formula & space group & functional & remark & result \\
\hline
Ca-Pd-Al compound CaPdAl11 & C2/m & DFT (r2SCAN) & - & unit cell volume (Z = 2) 447.7 Å³ \\
SbAsSe3 & P21/c & r2SCAN+D4 & - & unit cell volume 560.4 Å³; number of formula units Z 4 \\
gallium scandium aluminum phosphide (Ga2ScAlP4) & I212121 & GFN1-xTB (tight binding) & - & unit cell volume 687.8 Å³; number of formula units Z 4; volume per atom 21.49 Å³ \\
PbLaBiZrO6 & R3 & DFT (PBEsol) & - & unit cell volume (hexagonal axes, Z = 3) 469.6 Å³ \\
TaMoCo5Pt & C2 & DFT (PBEsol) & - & unit cell volume (48 atoms) 578.1 Å³; volume per atom 12.04 Å³ \\
francium thallium iodide (FrTlI2) & R-3m & r2SCAN+rVV10 & - & unit cell volume (hexagonal axes) 601.1 Å³; number of formula units Z 3 \\
yttrium copper beryllium silicide (Y4Cu7Be2Si7) & Pmm2 & DFT (PBE) & - & unit cell volume (20 atoms) 309.2 Å³ \\
Ti-Ta-Mo-Al compound TiTaMoAl & Pmmm & DFT (PBEsol) & doubtful: it relaxed to a cell whose proportions differ from the given one's by over 8% & unit cell volume 63.70 Å³; number of atoms in the cell 4 \\
CdSiSb2 & I-42d & hybrid DFT (HSE06) & - & unit cell volume (16 atoms) 484.0 Å³ \\
CSi3O8 & Cmmm & DFT (PBE) & - & unit cell volume (24 atoms) 186.4 Å³ \\
Cd-Pt-Ag compound Cd6PtAg & Amm2 & DFT (LDA) & - & unit cell volume 307.0 Å³; number of formula units Z 2; volume per atom 19.19 Å³ \\
BeSiP2 & Pmn21 & hybrid DFT (HSE06) & - & unit cell volume 132.6 Å³; number of atoms in the cell 8 \\
Na3VB6O13 & P212121 & AM05 & - & unit cell volume (92 atoms) 1021 Å³ \\
Ti-Rh-Ir-Zn compound Ti2RhIr3Zn2 & Pn-3m & DFT (r2SCAN) & - & unit cell volume 224.0 Å³; number of atoms in the cell 16; volume per atom 14.00 Å³ \\
Nb4CN2 & I4/mmm & DFT (PBE) & - & unit cell volume 171.0 Å³; number of atoms in the cell 14 \\
ordered ZnSe0.5Te0.5 & P3m1 & DFT (LDA) & - & unit cell volume (4 atoms) 96.37 Å³ \\
gold vanadium oxide (AuV2O6) & P-1 & r2SCAN+U & - & unit cell volume (18 atoms) 266.2 Å³; volume per atom 14.79 Å³ \\
copper niobium molybdenum telluride (CuNbMoTe4) & Pbcm & hybrid DFT (HSE06) & - & unit cell volume 674.2 Å³; number of formula units Z 4 \\
Be2B9N9 & R3m & DFT (r2SCAN) & - & unit cell volume (hexagonal axes) 382.2 Å³; number of atoms in the cell 60 \\
L10 NbIr & - & DFT (r2SCAN) & - & unit cell volume 31.69 Å³; number of formula units Z 1; volume per atom 15.85 Å³ \\
Nb3CrGa2C2 & P3m1 & DFT (r2SCAN) & - & unit cell volume 111.2 Å³; number of formula units Z 1 \\
InAlBP3 & Cm & PET-OMat-S (machine-learned potential) & - & unit cell volume 226.5 Å³; number of atoms in the cell 12 \\
La-Th-Au-Bi compound La4ThAu2Bi & I4/mcm & r2SCAN+rVV10 & - & unit cell volume 979.8 Å³; number of atoms in the cell 32 \\
Mg-Al-Sc-Cd compound MgAl3Sc2Cd2 & Immm & DFT (r2SCAN) & - & unit cell volume (16 atoms) 308.8 Å³ \\
hafnium monosilicide (HfSi) & P63/mmc & DFT (PBEsol) & - & unit cell volume 77.87 Å³; number of formula units Z 2 \\
MgNiPBr & Pmm2 & DFT (PBEsol) & - & unit cell volume 85.90 Å³; number of atoms in the cell 4 \\
Al2TeS & Fmmm & PET-OMAD-S (machine-learned potential) & - & unit cell volume 754.4 Å³; number of formula units Z 8 \\
Be4CN4 & P-43m & DFT (r2SCAN) & - & unit cell volume 56.61 Å³; number of atoms in the cell 9 \\
cadmium mercury zinc sulfide (CdHgZn2S4) & Fmm2 & PET-OMAD-S (machine-learned potential) & - & unit cell volume (32 atoms) 701.9 Å³ \\
Pb3GeSe4 & P4/mmm & SevenNet-0 (machine-learned potential) & - & unit cell volume (Z = 1) 228.4 Å³ \\
HgZn4Se3Te2 & R3m & r2SCAN+rVV10 & - & unit cell volume (hexagonal axes, 30 atoms) 773.8 Å³ \\
GeSi2O6 & C2 & rigid-ion Morse (force field) & - & unit cell volume (Z = 2) 247.4 Å³ \\